Calculated properties

r²SCAN gives MgCd2S3 (P-3m1) a S(298.15 K) of 202.02 J/(mol K). GGA-PBEsol predicts that D022-TiGa₃ has a S(298.15 K) of 129.44 J/(mol K). PET-OMAD-S (machine-learned potential) gives V2MoRu (P4/mmm) a S(298.15 K) of 105.76 J/(mol K). PET-OMAD-S (machine-learned potential) predicts that tin monophosphide (SnP) (I4mm) has a S(298.15 K) of 70.30 J/(mol K). r²SCAN gives ordered Ga₀.₅Al₀.₅Sb (P-4m2) a S(298.15 K) of 70.06 J/(mol K). r²SCAN gives α-quartz silica (SiO2) a S(298.15 K) of 41.58 J/(mol K). Experiment gives SiO2 (P3221) a standard entropy of 41.5 J/(mol K) (α-quartz, 298.15 K). GGA-PBEsol gives dizirconium silicide (Zr2Si) (I4/mcm) a S(298.15 K) of 83.10 J/(mol K). GGA-PBEsol gives ordered Sr₀.₅Ca₀.₅Te (R-3m) a S(298.15 K) of 86.32 J/(mol K).